Simulation summary

When Ga3LaO3 in P1, no. 1 is calculated with r2SCAN meta-GGA, the volume of the unit cell (14 atoms) is 237.9 Å³ and the volume per atom is 16.99 Å³.